DFT results

Formula & Symmetry & Case & Theory & Remark & Result \\
\hline
SrMgRh2Ga2 & P-3m1 & - & DFT-r2SCAN & metallic, and in good metals electrons carry most of the heat & bulk modulus divided by modulus of rigidity 1.93; longitudinal sound velocity 4.53 km s⁻¹; shear sound velocity 2.50 km s⁻¹; mean sound velocity v$_{m}$ 2.79 km s⁻¹; Θ$_{D}$ 308 K; κ$_{L}$,min 0.73 W m⁻¹ K⁻¹ \\
Na$_{3}$Sn$_{2}$ClF$_{6}$ & R-3c & oxygen-on-fluorine substitution ($\mathrm{O_{F}}$), in the growth that favours it most & r²SCAN with HSE06 band edges & further charges may be stable & ΔE$_{f}$(q = -1) with the Fermi energy at the VBM 3.84 eV \\
K$_{2}$Cd$_{2}$Te$_{2}$Se & C2/m & - & r²SCAN+rVV10 & - & average Bader volume of K 23.6 Å^3; average Bader volume of Cd 23.1 Å^3; average Bader volume of Te 52.2 Å^3; average Bader volume of Se 39.8 Å^3 \\
SiAs4Se8 & F-43m & interstitial Se & r²SCAN+rVV10 with HSE06 band edges & - & E(+2/0) - E$_{VBM}$ 0.42 eV; E$_{CBM}$ - E(+2/0) 0.61 eV \\
Hf$_{3}$ZrN$_{4}$ & P6$_{3}$/mmc & (10-12) slab & DFT-r2SCAN & - & surface energy σ 2.1 J/m2 \\
CsRbGa$_{2}$H$_{8}$ & R-3m & - & DFT-r2SCAN & - & occupation n_4p per Ga atom 2.2; Ga 4p-band center vs. VBM (occupied states) -0.55 eV; occupation n_1s per H atom 1.2; H 1s-band center vs. VBM (occupied states) -1.30 eV \\
LaMg$_{2}$Pd$_{4}$Al & R-3m & - & DFT-r2SCAN & - & elastic shear modulus 24.4 GPa; E-modulus 67.0 GPa; Poisson's coefficient ν 0.37; crystal density 7.20 g/cm3; bulk modulus 88.2 GPa; universal elastic anisotropy index 0.38 \\
Sc3As2S & P63/mmc & - & DFT-PBEsol & - & electronic DOS in a window of about ±0.4 eV centered on the Fermi energy 0.327 states/eV per atom \\
KTaO$_{3}$/AgNbO$_{3}$ interface, (001) orientation, at the in-plane lattice constant of SrTiO$_{3}$ & - & - & a dielectric-dependent hybrid + SOC & this method failed a lab check: barrier for electrons & conduction band offset (AgNbO$_{3}$ relative to KTaO$_{3}$) -0.572 eV \\
Sc3Mg2Al & P4/mmm & - & DFT-r2SCAN & - & CIE L* 81; a* (CIELAB colour) -2; b* 2; C* value in CIELAB color space 2 \\
Au$_{8}$Zn$_{2}$Ga & C2/m & - & DFT-PBEsol & - & heat of formation -0.1 eV atom⁻¹ \\
C$_{30}$H$_{32}$N$_{2}$ & P-1 & - & r²SCAN+rVV10 & - & elastic stiffness C11 14.2 GPa; elastic stiffness C12 6.7 GPa; elastic stiffness C13 8.8 GPa; elastic stiffness C22 19.5 GPa; elastic stiffness C23 8.1 GPa; elastic stiffness C33 21.5 GPa \\
W$_{3}$MoTe$_{2}$Se$_{6}$ & P-6m2 & electron transport & r²SCAN + SOC & The undoped crystal's own electrons and holes change the coefficient by 10 μV/K or more up to 10¹⁹ per cm³ at 900 K, and the second set's often at heavier doping and lower temperature too. Those values hang on the gap, and on giving electrons and holes the same relaxation time. r2SCAN usually makes a gap too narrow. HSE06 gives these bands a gap of 1.08 eV & Seebeck coefficient at 300 K and a carrier concentration of 1e+18 cm⁻³ -588 μV/K; Seebeck coefficient at 300 K and a carrier concentration of 1e+19 cm⁻³ -392 μV/K; Seebeck coefficient at 300 K and a carrier concentration of 1e+20 cm⁻³ -209 μV/K; Seebeck coefficient at 300 K and a carrier concentration of 1e+21 cm⁻³ -59 μV/K \\
TiIrGa$_{2}$ & Cmcm & - & DFT-r2SCAN & - & hyperbolic bandwidth 0.00 eV; ⟨ε$_{2}$^inter⟩ (800–2500 nm) 35 \\
CsNpPuCl$_{6}$ & C2/c & - & r²SCAN+rVV10 & - & theoretical energy gap 0.4 eV \\
TaRuB & Pmma & hafnium-on-tantalum substitution ($\mathrm{Hf_{Ta}}$) (11-fold site), 1 in 12 & r²SCAN-L & doubtful: the cells may differ in a second way, such as a distortion that only some of them made, so their differences needn't come from the stated change & electronic DOS in a window of about ±0.4 eV centered on the Fermi energy 0.465 states/eV per atom \\
RhBi & P4/nmm & - & DFT-r2SCAN & - & elastic shear modulus 11 GPa; E-modulus 28 GPa \\
K2Sr(SO4)2 & R-3m & - & DFT-r2SCAN & - & magnitude of e²qQ/h at the Sr site 59.8 MHz; highest Sr NQR frequency 9.97 MHz; electric field gradient V$_{zz}$ at S -0.35 ×10²¹ V/m²; (V$_{xx}$ − V$_{yy}$)/V$_{zz}$ at the S site 0.00; magnitude of e²qQ/h at the S site 0.580 MHz; highest S NQR frequency 0.290 MHz \\
AgCd3Cl8 & C2/m & - & r²SCAN+rVV10 & - & electric field gradient V$_{zz}$ at Ag 13.0 ×10²¹ V/m²; (V$_{xx}$ − V$_{yy}$)/V$_{zz}$ at the Ag site 0.08 \\
Ca$_{2}$MgWO$_{6}$ & P2$_{1}$/c & at 600 K & DFT-r2SCAN & - & phonon frequency at which cumulative κ$_{lat}$ reaches 50% of the total 73 cm^-1; phonon frequency at which cumulative κ$_{lat}$ reaches 90% of the total 290 cm^-1 \\
Cd$_{2}$Zn$_{3}$O$_{5}$ & Cm & +2.4% uniaxial strain along [100], other dimensions held & DFT-PBEsol & - & lowest optical-branch frequency at the BZ center (negative for an imaginary mode) 58.94 cm^-1 \\
ZnTiF$_{6}$ & Fm-3m & - & DFT-HSE06 & - & theoretical smallest direct band-gap energy E$_{g}$,dir 6.67 eV \\
MgGaTlSe$_{2}$Te$_{2}$ & C2 & +4.5% shear strain between [001] and [010] & AM05 & - & strain energy 3.283 meV/atom; τ$_{shear}$ 0.754 GPa \\
brannerite-type MgV$_{2}$O$_{6}$ & C2/m & magnesium vacancy migration, ion charge: 2, path: the easiest & r²SCAN on a learned potential's paths & - & diffusion barrier 1.06 eV \\